Simulation summary

At the r²SCAN level, RbB₂O₃F (P321, no. 150) shows a net magnetic moment per formula unit of 0.00 μB.
At the PBEsol level, the tantalum iron germanide TaFeGe (P-62m, no. 189) shows a net magnetic moment per formula unit of 0.06 μB.
At the r2SCAN+rVV10 level, Cs6TiS4 (P63mc) shows a net magnetic moment per formula unit of 0.00 μB.
At the r²SCAN level, the hafnium zirconium nitride Hf₃ZrN (Pm, no. 6) shows a net magnetic moment per formula unit of 0.00 μB.
At the PBEsol level, the scandium molybdenum carbide ScMoC₂ (P6₃/mmc, no. 194) shows a net magnetic moment per formula unit of 0.00 μB.
According to r²SCAN, Ra2CuAmO6 (I4/mmm) has a net magnetic moment per formula unit of 0.00 μB.
According to r2SCAN+rVV10, the tantalum vanadium indium selenide Ta₁₂V₄InSe₇ (P4mm, no. 99) has a net magnetic moment per formula unit of 0.00 μB.
According to r²SCAN, GdCo3P2 (Pmmn) has a net magnetic moment per formula unit of 8.27 μB.
According to r2SCAN+rVV10, RhTeCl (P3m1) has a net magnetic moment per formula unit of 0.00 μB.
At the vdW-DF3-opt2 level, ThSi2-type USi₂ (remark: in its own antiferromagnetic order) shows a net magnetic moment per formula unit of 0.00 μB.
According to r²SCAN, the thallium platinum fluoride TlPtF₆ (R-3, no. 148) has a net magnetic moment per formula unit of 0.00 μB.
According to r2SCAN+D3(BJ), Hf₂VS₄Te₂ (Cm, no. 8) (remark: another spin order may be lower) has a net magnetic moment per formula unit of 1.54 μB.